First-principles data

We ran PBEsol+DMFT on rhombohedral Co₃NiPt (space group No. 160) (uniaxial strain ε = +1.5% along [010]) and found that its maximum PM-phase persistent d-shell moment is 1.073 μ_B, its max. d-shell μ_inst is 1.719 μ_B and its quasiparticle mass renormalization is 2.562.
When cubic perovskite BaMoO3 (space group Pm-3m) is calculated with PBEsol+DMFT, the maximum PM-phase persistent d-shell moment is 0.596 μ_B, the max. d-shell μ_inst is 1.803 μ_B and the quasiparticle mass renormalization is 1.611.
We ran PBEsol+DMFT on tetragonal Al₃MnRh₂ (space group No. 123) (+2% equibiaxial strain in (110)) and found that its maximum PM-phase persistent d-shell moment is 2.663 μ_B and its max. d-shell μ_inst is 3.034 μ_B.
We ran PBEsol+DMFT on cubic CoCrMn₂ (space group No. 225) (+0.8% equibiaxial strain in (110)) and found that its maximum PM-phase persistent d-shell moment is 1.706 μ_B, its max. d-shell μ_inst is 2.572 μ_B and its quasiparticle mass renormalization is 3.114.
We ran PBEsol+DMFT on indium vanadate-III and found that its maximum PM-phase persistent d-shell moment is 0.050 μ_B and its max. d-shell μ_inst is 1.478 μ_B.
We ran PBEsol+DMFT on tetragonal CuNi₂W (space group No. 123) and found that its maximum PM-phase persistent d-shell moment is 0.053 μ_B, its max. d-shell μ_inst is 1.022 μ_B and its quasiparticle mass renormalization is 1.256.
When tetragonal Cr₂N₃Ti₂ (space group No. 139) (+2.25% shear deformation between [110] and [001]) is calculated with PBEsol+DMFT, the maximum PM-phase persistent d-shell moment is 1.182 μ_B, the max. d-shell μ_inst is 2.273 μ_B and the quasiparticle mass renormalization is 2.291.
When orthorhombic CrNi₃P₃Pd₂ (space group No. 38) is calculated with PBEsol+DMFT, the maximum PM-phase persistent d-shell moment is 2.038 μ_B and the max. d-shell μ_inst is 2.685 μ_B.
We ran PBEsol+DMFT on cubic GaNiPtRh (space group No. 216) ((110) plane strained biaxially by +2.25%, remaining dimensions unchanged) and found that its maximum PM-phase persistent d-shell moment is 0.715 μ_B and its max. d-shell μ_inst is 1.187 μ_B.
When MnFe3Se4 (space group P-42m) is calculated with PBEsol+DMFT, the maximum PM-phase persistent d-shell moment is 1.974 μ_B and the max. d-shell μ_inst is 2.566 μ_B.
We ran PBEsol+DMFT on trigonal HfMoPtS₆ (space group No. 156) and found that its maximum PM-phase persistent d-shell moment is 0.309 μ_B, its max. d-shell μ_inst is 1.877 μ_B and its quasiparticle mass renormalization is 1.302.
We ran PBEsol+DMFT on a neutral Ni-site vacancy (VNi) in tetragonal NiPd₂Zn (space group No. 123) (32 atoms per supercell) and found that its maximum PM-phase persistent d-shell moment is 0.881 μ_B and its max. d-shell μ_inst is 1.039 μ_B.